Computed values

crystal, space group, system, method, electron effective mass m* [m₀]
monoclinic Au2Al2SeS3, "C2, No. 5", -, PBEsol+D3, 0.28
trigonal K3BiAs6Se12, "P-3, No. 147", +2% [1-100] uniaxial strain, GGA-PBEsol, 0.30
orthorhombic Cs2ZnZrS4, "Fddd, No. 70", -, r2SCAN+rVV10, 1.80
hexagonal LiO, P63/mmc, +1.5% uniaxial strain along [1-100], GLLB-SC, 1.00